DFT results

PET-OMat-S (machine-learned potential) predicts that O$_{4}$VW (Pc) (remark: doubtful) has a volume of the conventional unit cell of 138.3 Å³, a number of formula units Z of 2 and a volume per atom of 11.52 Å³.